Computed values

r2SCAN with HSE06 band edges predicts that H in an interstitial position in cubic TaRuSb (F4̄3m, No. 216) (optimal growth conditions for forming the defect) has a formation energy with Fermi level in mid gap of 1.34 eV.
r2SCAN with HSE06 band edges gives a Ga-on-Ir antisite in monoclinic BiGaIr₂S₆ (P2₁/m, No. 11) (lattice site 2e (0.46, 0.25, 0.35), growth environment where the defect forms most readily) a formation energy with Fermi level in mid gap of 0.10 eV.
r2SCAN with HSE06 band edges predicts that Al on Mg's site in MgZnS2 (P-4m2) (in the growth that favours it most) has a formation energy with Fermi level in mid gap of -0.61 eV.
r2SCAN with HSE06 band edges gives a Be atom occupying a B lattice site in tetragonal CaB₂C₂ (I4/mcm, No. 140) (optimal growth conditions for forming the defect) (remark: further charges may be stable) a formation energy with Fermi level in mid gap of 1.70 eV.
r2SCAN with HSE06 band edges gives a missing Ge atom in triclinic ordered Ge₀.₃₁₂₅Si₀.₆₈₇₅ (P1, No. 1) (1a position (0.49, 0.43, 0.69), optimal growth conditions for forming this defect) a formation energy with Fermi level in mid gap of 3.17 eV.
r2SCAN+rVV10 with HSE06 band edges predicts that a missing S atom in monoclinic Ag₂CdSnS₄ (Pc, No. 7) (2a position (0.37, 0.15, 1.0), optimal growth conditions for forming this defect) (remark: further charges may be stable) has a formation energy with Fermi level in mid gap of 1.32 eV.
r2SCAN with HSE06 band edges gives S on Cl's site in AgBiSCl2 (Cmcm) (in the growth that favours it most) a formation energy with Fermi level in mid gap of 0.15 eV.
r2SCAN+rVV10 with HSE06 band edges gives a Ni self-interstitial in CdI2-type nickel(IV) oxide (equilibrated with the crystal's decomposition phases) a formation energy with Fermi level in mid gap of -0.07 eV.
r2SCAN with HSE06 band edges predicts that Li in an interstitial position in orthorhombic magnesium selenate (Pnma, No. 62) (equilibrated with the crystal's decomposition phases) (remark: further charges may be stable) has a formation energy with Fermi level in mid gap of 0.40 eV.
r2SCAN with HSE06 band edges gives a Sb atom occupying a C lattice site in 4H-carborundum (P6₃mc, No. 186) (2b site (1/3, 2/3, 0.44), under the growth conditions most favorable for the defect) (remark: further charges may be stable) a formation energy with Fermi level in mid gap of 6.55 eV.
r2SCAN with HSE06 band edges predicts that H in an interstitial position in cubic ordered ZnSe₀.₈₇₅S₀.₁₂₅ (F4̄3m, No. 216) (optimal growth conditions for forming the defect) has a formation energy with Fermi level in mid gap of 1.82 eV.
r2SCAN with HSE06 band edges gives a missing O atom in triclinic ordered Hf₀.₂₅Zr₀.₇₅O₂ (P1, No. 1) (1a position (0.34, 0.36, 0.4), optimal growth conditions for forming this defect) (remark: further charges may be stable) a formation energy with Fermi level in mid gap of -0.84 eV.
r2SCAN with HSE06 band edges predicts that an In atom occupying a Zn lattice site in tetragonal Zn₃P₂S₈ (P4̄n2, No. 118) (4h site at (0, 0.5, 0.02), under the most favorable growth conditions for the defect) (remark: further charges may be stable) has a formation energy with Fermi level in mid gap of 1.12 eV.
r2SCAN with HSE06 band edges gives a Mg atom occupying a La lattice site in rhombohedral Ba₂LaSbO₆ (R3̄, No. 148) (optimal growth conditions for forming the defect) a formation energy with Fermi level in mid gap of -0.43 eV.
r2SCAN with HSE06 band edges gives a missing O atom in tetragonal dysprosium orthoniobate (I4₁/a, No. 88) (optimal growth conditions for forming the defect) (remark: further charges may be stable) a formation energy with Fermi level in mid gap of -0.06 eV.
r2SCAN+rVV10 with HSE06 band edges predicts that S vacancy in Mg2TeS (P3m1) (in the growth that favours it most) (remark: further charges may be stable) has a formation energy with Fermi level in mid gap of 1.28 eV.
r2SCAN+rVV10 with HSE06 band edges gives a N atom occupying a Se lattice site in zinc-blende magnesium selenide (optimal growth conditions for forming the defect) (remark: further charges may be stable) a formation energy with Fermi level in mid gap of 1.67 eV.
r2SCAN+rVV10 with HSE06 band edges gives a C atom occupying a Bi lattice site in trigonal BaMg₂Bi₂ (P3̄m1, No. 164) (optimal growth conditions for forming the defect) a formation energy with Fermi level in mid gap of 2.53 eV.
r2SCAN with HSE06 band edges predicts that a Hf atom occupying a Sc lattice site in monoclinic scandium sesquiselenide (C2/m, No. 12) (4g position, fractional coordinates 0, 0.33, 0, growth environment where the defect forms most readily) has a formation energy with Fermi level in mid gap of -0.63 eV.
r2SCAN+rVV10 with HSE06 band edges predicts that H in an interstitial position in rhombohedral hafnium disulphide (R3̄m, No. 166) (optimal growth conditions for forming the defect) (remark: further charges may be stable) has a formation energy with Fermi level in mid gap of 0.83 eV.
r2SCAN with HSE06 band edges predicts that H in an interstitial position in rhombohedral indium(III) fluoride (R3̄c, No. 167) (optimal growth conditions for forming the defect) has a formation energy with Fermi level in mid gap of -0.55 eV.
r2SCAN with HSE06 band edges predicts that a missing O atom in tetragonal Cd₂OSe (I4̄2d, No. 122) (optimal growth conditions for forming the defect) (remark: further charges may be stable) has a formation energy with Fermi level in mid gap of -0.25 eV.
r2SCAN+rVV10 with HSE06 band edges gives interstitial Se in BaHgSe2 (Pmc21) (in the growth that favours it most) (remark: further charges may be stable) a formation energy with Fermi level in mid gap of 0.96 eV.
r2SCAN with HSE06 band edges gives a N atom occupying an O lattice site in trigonal BiB₂O₄F (P3₂, No. 145) (3a position (0.15, 0.35, 0.6), optimal growth conditions for forming this defect) a formation energy with Fermi level in mid gap of 1.97 eV.